LaRhCuP2 (space group I-4m2) by DFT (r2SCAN) => reflectance at 450 nm 44 %, reflectance at 550 nm 51 %, reflectance at 633 nm 52 %, reflectance at 650 nm 52 %
Ca3Mg (space group P4/mmm) by DFT (r2SCAN) => reflectance at 450 nm 52 %, reflectance at 550 nm 68 %, reflectance at 633 nm 73 %, reflectance at 650 nm 73 %
La2HgC2 (space group C2/c) by DFT (r2SCAN) => reflectance at 450 nm 39 %, reflectance at 550 nm 53 %, reflectance at 633 nm 57 %, reflectance at 650 nm 58 %
LaAuH (space group P4/nmm) by DFT (r2SCAN) => reflectance at 450 nm 37 %, reflectance at 550 nm 30 %, reflectance at 633 nm 40 %, reflectance at 650 nm 42 %